Ca2LiSiN3 in P21/c was studied in r²SCAN, where its calculated a_V (lowest direct gap) equals 0.57 eV and its bulk modulus of elasticity equals 67.6 GPa.
Within r2SCAN+rVV10, silver indium telluride (AgIn5Te8) in P-42m is found to have a calculated a_V (lowest direct gap) of -0.95 eV and a bulk modulus of elasticity of 29.3 GPa.
NbMnLaCaO6 in Pc was studied in r2SCAN+U, where its calculated a_V (lowest direct gap) equals 6.84 eV, its volume scaling exponent of the magnetic moment equals 0.10 and its bulk modulus of elasticity equals 150 GPa.
Within r²SCAN, LiGaGe-type ZnLiSb is found to have a calculated a_V (lowest direct gap) of -0.61 eV and a bulk modulus of elasticity of 51.2 GPa.